Ni2CoFeMn2 (P4mm)
functional: r2SCAN meta-GGA
magnetic moment: 2.37 μB/atom

NiCrSb2 (P-3m1)
functional: r2SCAN meta-GGA
magnetic moment: 0.00 μB/atom

SeO (P1)
functional: r2SCAN+rVV10
magnetic moment: 0.00 μB/atom

FeLiSi2O6 pyroxene (P21/c)
functional: r2SCAN+U
magnetic moment: 0.00 μB/atom

VMnF5 (C2/c)
functional: r2SCAN+U
magnetic moment: 1.00 μB/atom

Ga3Fe2Mn4 (C2/m)
functional: r2SCAN meta-GGA
magnetic moment: 0.66 μB/atom

Mg2K2Te3 (Cmme)
functional: r2SCAN meta-GGA
magnetic moment: 0.00 μB/atom

Al2CuTi (P4/mmm)
functional: r2SCAN meta-GGA
magnetic moment: 0.00 μB/atom

Zr2N2Te (P63/mmc)
functional: HSE06 hybrid DFT
magnetic moment: 0.00 μB/atom

Pd12V3Nb (P4/mmm)
functional: r2SCAN meta-GGA
magnetic moment: 0.00 μB/atom

Cd5TiSc4 (P4/mmm), biaxial ε∥ = -0.5%, (110) plane
functional: HSE06 hybrid DFT
magnetic moment: 0.14 μB/atom

Ba3Cr(BO3)3 (R-3)
functional: r2SCAN+U
magnetic moment: 0.19 μB/atom